Computed values

Calculations on BeMoN2 (P63mc) with DFT (r2SCAN) yield a ρ_calc of 6.28 g cm⁻³ and a cohesive energy per atom of 5.67 eV per atom.